DFT results

compound; symmetry; theory; total magnetic moment per formula unit [μB]
MnPtO3; No. 161; r²SCAN+U; 0.00